{"formula": "RuAl₇", "sg": "Cmmm", "xc": "DFT (r2SCAN)", "lowest q = 0 optical phonon frequency ν_opt (minus sign if imaginary) [1/cm]": 130.1, "average linear CTE at 300 K [ppm/°C]": 13.99, "Grüneisen γ(300 K)": 2.069, "heat capacity at constant pressure (300 K) [J/(mol K)]": 184.80, "S_298.15 [J/(mol K)]": 203.76}
{"formula": "Ba₂ZnIn₇", "sg": "P4̄m2", "xc": "DFT (r2SCAN)", "energy above the convex hull [meV per atom]": 20, "crystal binding energy relative to isolated atoms [eV atom⁻¹]": 2.71, "D(EF) [per eV per atom]": 0.31, "unrenormalised electronic heat capacity coefficient [mJ/(mol K²)]": 7.4, "mass per unit volume [g/cm^3]": 6.53}